[r²SCAN] Ba2Pd5Ge4 (No. 64): volume of the unit cell (Z = 4) = 930.2 Å³, volume per atom = 21.14 Å³
[Stillinger-Weber (force field)] CdZn3SeTe3 (No. 38): cell volume = 451.7 Å³, number of formula units Z = 2
[r²SCAN+rVV10] PbGeTe3 (No. 14): cell volume V (20 atoms) = 659.4 Å³, volume per atom = 32.97 Å³
[PBEsol] CrTaNbN3 (No. 156): unit cell volume = 58.98 Å³, number of atoms in the cell = 6
[r²SCAN+rVV10] Fr2Mg2S3 (No. 12): conventional cell volume = 421.1 Å³, number of atoms in the cell = 14
[PBEsol] InB4As5 (R3m): cell volume (hexagonal axes) = 488.3 Å³, number of formula units Z = 3
[PBEsol] TlMgInCl6 (P312): unit cell volume = 256.9 Å³, number of formula units Z = 1, volume per atom = 28.55 Å³
[BEEF-vdW] VNi6Sn (P4/mmm): unit cell volume = 98.26 Å³, number of atoms in the cell = 8
[LDA] InAlBSb3 (No. 9): cell volume V = 619.2 Å³, number of formula units Z = 4
[PET-OMat-S (machine-learned potential)] RhGe4 (No. 152): unit cell volume (Z = 3) = 269.5 Å³
[PBEsol] RuIr3O8 (No. 65): cell volume (24 atoms) = 252.6 Å³
[PBEsol] Ag3NbS2TeSe (No. 8): volume of the conventional unit cell (16 atoms) = 440.7 Å³